{"formula": "monoclinic Tl2AuAsS4", "sg": "P2_1/m, monoclinic", "xc": "r2SCAN+rVV10", "band centre from the valence band top (filled shells, As 4s) [eV]": -12.97, "electrons per atom (filled shells, As 4p)": 2.8, "electrons per atom (filled shells, S 3p)": 4.5, "band centre from the valence band top (filled shells, S 3p) [eV]": -2.52}
{"formula": "LaMgPd2Ga", "sg": "I-4m2", "xc": "r²SCAN", "permittivity at 633 nm (ε1)": -8.5, "permittivity at 633 nm (ε2)": 11}
{"formula": "hexagonal V4C2PS", "sg": "P-6m2, hexagonal", "case": "carbon-site boron, substituted fraction x = 1/8", "xc": "LDA", "density of states within about 0.4 eV of the Fermi level [states/eV per atom]": 0.589}
{"formula": "hexagonal LiBa2AuBi2", "sg": "P-6m2, hexagonal", "xc": "r2SCAN+rVV10", "calculated band gap with spin-orbit coupling [eV]": 0.06}
{"formula": "delta-NH4Br", "observed": "NH4Br (solid, Pm-3m): bulk modulus 16.6 GPa", "xc": "r2SCAN+rVV10", "bulk modulus [GPa]": 24}
{"formula": "KAgCO3", "sg": "Pcca", "xc": "r²SCAN", "static permittivity": 6.1}
{"formula": "huanghoite-(Ce) (BaCe(CO3)2F)", "xc": "r2SCAN+U", "magnetisation [T]": 0.082}
{"formula": "rhombohedral Sr3W2O9", "sg": "R-3c, rhombohedral", "case": "positive charge carriers (holes)", "xc": "r2SCAN + spin-orbit coupling", "Seebeck coefficient at 300 K (doping 1e+18 per cm³) [μV/K]": 636, "Seebeck coefficient at 300 K (doping 1e+19 per cm³) [μV/K]": 438, "Seebeck coefficient at 300 K (doping 1e+20 per cm³) [μV/K]": 246, "Seebeck coefficient at 300 K (doping 1e+21 per cm³) [μV/K]": 74}
{"formula": "rhombohedral AuIn2S3Cl", "sg": "R-3m, rhombohedral", "xc": "r²SCAN", "distance to the next valence band [eV]": 0.00}
{"formula": "RbTlSe", "sg": "P21/m", "xc": "r2SCAN+rVV10", "nearest neighbours (Tl–Se) [Å]": 2.92, "nearest neighbours (Rb–Se) [Å]": 3.39}
{"formula": "monoclinic RhPt2Cu8", "sg": "C2/m, monoclinic", "xc": "r²SCAN", "plasma frequency [eV]": 4.15, "rms Fermi velocity [×10⁵ m/s]": 4.93, "resistivity times mean free path [×10⁻¹⁶ Ω m²]": 15.6, "lowest plasma frequency [eV]": 3.57, "highest plasma frequency [eV]": 4.77, "resistivity times mean free path along best axis [×10⁻¹⁶ Ω m²]": 12.2}
{"formula": "low-temperature LiGaSi2O6 clinopyroxene", "xc": "HSE06", "calculated least direct gap [eV]": 6.57}
{"formula": "monoclinic BaY4Si5O17", "sg": "P2_1/m, monoclinic", "xc": "HSE06", "calculated least direct gap [eV]": 6.67, "calculated band gap with spin-orbit coupling [eV]": 6.64}
{"formula": "monoclinic TbTaO4", "sg": "P2/c, monoclinic", "case": "T = 600 K", "xc": "r²SCAN", "frequency below which heat is carried in 100 nm grains (50%) [cm-1]": 84, "frequency below which heat is carried in 100 nm grains (90%) [cm-1]": 435}
{"formula": "monoclinic Y4Cu2MnFeO10", "sg": "Pm, monoclinic", "xc": "r2SCAN+U", "density [g/cm³]": 5.05, "energy above competing phases [meV/atom]": 21}
{"formula": "orthorhombic Ca2Al2O5", "sg": "Fmmm, orthorhombic", "xc": "HSE06", "calculated band gap [eV]": 5.16}